According to DFT (r2SCAN), Mg<sub>11</sub>Pd<sub>4</sub>Pt<sub>9</sub> (Cmmm, No. 65) has a N(E<sub>F</sub>) with SOC of 0.23 per eV per atom. At the r²SCAN+rVV10 level, BiSb3Se4Te2 (Cm) shows an E<sub>form</sub> of -0.3 eV per atom. According to DFT (r2SCAN), ZnAsP (P3m1, No. 156) (lattice fixed to that of ZnSbP) has a density of states within about 0.2 eV of the Fermi energy of 0.336 states/eV per atom and a ⟨v<sub>F</sub>⟩ of 7.733 10⁵ m/s. At the DFT (r2SCAN) level, orthorhombic LiTiO(PO<sub>4</sub>) shows an E<sub>form</sub> of -2.8 eV per atom. According to DFT (r2SCAN), Ca<sub>6</sub>MgAl (I4/mmm, No. 139) has an interband contribution to ε<sub>2</sub> at 0.5 eV of 64, an interband contribution to ε<sub>2</sub> at 0.75 eV of 33, an interband contribution to ε<sub>2</sub> at 1 eV of 26, an interband contribution to ε<sub>2</sub> at 1.25 eV of 21, an interband contribution to ε<sub>2</sub> at 1.5 eV of 9.5 and an interband contribution to ε<sub>2</sub> at 2 eV of 4.7. At the DFT (r2SCAN) level, SrPdCuSn<sub>2</sub> (I-4m2, No. 119) shows an average Sr Bader charge of 1.42 e, an average Pd Bader charge of -0.81 e, an average Cu Bader charge of -0.27 e and an average Sn Bader charge of -0.17 e. At the DFT (r2SCAN) level, CaMg(TeO<sub>3</sub>)<sub>2</sub> (C2/c, No. 15) shows a size of the Mg NMR quadrupolar coupling C<sub>Q</sub> of 8.48 MHz, a highest zero-field quadrupole resonance frequency of the Mg nuclei of 2.46 MHz, a zz component of the Te electric-field-gradient tensor in its principal axis system of -46.5 ×10²¹ V/m² and a quadrupole asymmetry parameter for tellurium of 0.17. According to DFT (r2SCAN), LaAl4 (I4/mmm) has a NN Al–Al separation of 2.57 Å and a NN La–Al separation of 3.34 Å. At the r²SCAN+D3(BJ) level, YSCl (Pmmn, No. 59) (remark: doubtful) shows an electron band mass of 0.74 m0. According to r²SCAN+U, ZnMnSnO<sub>4</sub> (P4<sub>1</sub>22, No. 91) has an E<sub>form</sub> of -1.9 eV per atom. At the r²SCAN+U level, Mg<sub>3</sub>RuO<sub>5</sub> (Cmme, No. 67) shows a max. atomic moment of 1.22 μB, a magnetization of 0.00 T and a ferromagnetic stabilization energy relative to the lowest competing magnetic order of -6 meV per magnetic atom. According to DFT (r2SCAN), Ba3MnTa2O9 (P-3m1) has a net magnetization of 0.0 Bohr magnetons per atom. According to HSE06 with spin–orbit coupling, electrons in PbZrO3 (R-3) has a Seebeck coefficient (1e+18 cm⁻³ doping, 900 K) of -779 uV/K, a Seebeck coefficient (1e+19 cm⁻³ doping, 900 K) of -581 uV/K, a Seebeck coefficient (1e+20 cm⁻³ doping, 900 K) of -382 uV/K and a Seebeck coefficient (1e+21 cm⁻³ doping, 900 K) of -184 uV/K. According to r²SCAN+rVV10, amorphous Si67Al33 oxynitride with 65% N (remark: a learned potential made the glass; this method failed its lab check; its conductivities tend to be low) has a harmonic (Allen-Feldman) thermal conductivity at 100 K of 0.504 W/mK, a harmonic (Allen-Feldman) thermal conductivity at 150 K of 0.808 W/mK, a harmonic (Allen-Feldman) thermal conductivity at 200 K of 1.04 W/mK, a harmonic (Allen-Feldman) thermal conductivity at 250 K of 1.22 W/mK, a harmonic (Allen-Feldman) thermal conductivity at 400 K of 1.52 W/mK and a harmonic (Allen-Feldman) thermal conductivity at 500 K of 1.63 W/mK. According to r²SCAN+U, the (10-11) facet of TiTa<sub>3</sub>O<sub>6</sub> (R-3, No. 148) (O termination above O and Ta) has a γ<sub>surf</sub> of 1.0 J m⁻². At the hybrid DFT (HSE06) level, Al<sub>2</sub>TeSe<sub>4</sub> (I4/m, No. 87) (uniaxially strained by -3% along [110], zero transverse strain) shows a calculated minimum direct band gap of 2.601 eV. According to r²SCAN with HSE06 band edges, a Fe<sub>Sc</sub> center in Sc<sub>11</sub>Nb<sub>3</sub>O<sub>24</sub> (P1, No. 1) (site 1a: 0.53 0.28 0.18) (remark: further charges may be stable) has an unpaired-spin count for q = +2 of 3, an unpaired-spin count for q = +1 of 4, an unpaired-spin count for q = 0 of 5, an unpaired-spin count for q = -1 of 4 and an unpaired-spin count for q = -2 of 3. According to DFT (r2SCAN), CaLaMg<sub>2</sub>Sn<sub>2</sub> (P-3m1, No. 164) has a zz component of the Sn electric-field-gradient tensor in its principal axis system of 1.91 ×10²¹ V/m² and a quadrupole asymmetry parameter for tin of 0.00. At the PBEsol with spin–orbit coupling level, SrYSn6 (P4/mmm) shows a plasma energy ħω_p of 5.9 eV, an rms electron speed at E<sub>F</sub> of 0.86 ×10⁶ m/s, a density of states at the Fermi level for both spins of 0.46 per eV per atom, an electron–phonon mass-enhancement parameter λ of 0.71, a transport electron-phonon coupling constant of 0.72 and a phonon energy at which the cumulative transport electron-phonon coupling reaches half its total of 8.3 meV. At the HSE06 with spin–orbit coupling level, the Ge/Hg<sub>0.4375</sub>Zn<sub>0.5625</sub>S<sub>0.875</sub>Se<sub>0.125</sub> heterojunction grown on GaAs(110) (remark: this method failed a lab check: barrier for electrons) shows a conduction band offset E<sub>c</sub>(second layer) − E<sub>c</sub>(first layer) of -0.602 eV. According to hybrid DFT (HSE06), Hf2WAl3 (R-3m) (-1.5% uniaxial strain along [0001]) has a lowest Γ-point phonon frequency excluding acoustic modes (imaginary reported as negative) of 106.6 cm-1. According to DFT (r2SCAN), Nb<sub>2</sub>FeIr<sub>5</sub> (Amm2, No. 38) has a V/N of 15 Å³/atom. At the r²SCAN+rVV10 with HSE06 band edges level, the tetragonal Sr<sub>2</sub>ZnN<sub>2</sub>(001)/cubic Ge(100) heterointerface shows a valence band offset E<sub>v</sub>(film) − E<sub>v</sub>(substrate) of -1.78 eV and a conduction band offset E<sub>c</sub>(film) − E<sub>c</sub>(substrate) of -0.827 eV. According to r²SCAN+rVV10, RbCeS2Cl (P21/m) has an E above hull of 120 meV atom⁻¹, a crystal binding energy relative to isolated atoms of 4.57 eV per atom and a density ρ of 3.53 g/cc. According to DFT-PBEsol, BaSr<sub>2</sub>S<sub>3</sub> (Immm, No. 71) has a lowest Γ-point phonon frequency excluding acoustic modes (imaginary reported as negative) of -98.67 cm-1. At the r²SCAN0 level, TiGeO<sub>4</sub> (I4<sub>1</sub>/amd, No. 141) shows a calculated E<sub>gap</sub> of 5.5 eV. At the MACE-MPA-0 (machine-learned potential) level, Ba<sub>3</sub>SrRh<sub>2</sub>O<sub>8</sub> (P-3m1, No. 164) (remark: without LO-TO splitting) shows a top zone-centre optical mode of 651 cm-1. At the DFT (r2SCAN) level, LiGaSiO4 (Pna21) shows a clamped-ion dielectric permittivity ε(∞) of 2.64, an ε<sub>0</sub> − ε<sub>∞</sub> of 2.89, a refr. index of 1.62, a linear birefringence of 0.026, a normal-incidence reflectivity from ε<sub>∞</sub> of 0.057 and a clamped-ion polarisability of 7.01 Å³ per formula unit. According to r²SCAN+rVV10, In<sub>2</sub>GaF<sub>5</sub> (C2/c, No. 15) has a Ga 4p orbital occupancy per atom of 0.6, a band center ε_4p − E<sub>VBM</sub> of occupied Ga states of -6.20 eV, a F 2p orbital occupancy per atom of 5.5 and a band center ε_2p − E<sub>VBM</sub> of occupied F states of -4.90 eV. At the DFT (r2SCAN) level, Au<sub>8</sub>In<sub>2</sub>Al (Immm, No. 71) shows a shear elastic modulus of 16.8 GPa, an E-modulus of 47.0 GPa, a ν of 0.40, a density ρ of 14.9 g/cc, a bulk modulus B of 56.6 GPa and a universal anisotropy index A^U of 5.8. At the DFT (r2SCAN) level, HfIr3B4 (P63/m) shows a L* of 74, a CIELAB a* of -1, a b* of 1 and a CIELAB chroma of 2. At the BLYP level, Ca<sub>4</sub>PSe<sub>2</sub>Cl (I4/mmm, No. 139) shows a calculated E<sub>gap</sub> of 1.8 eV.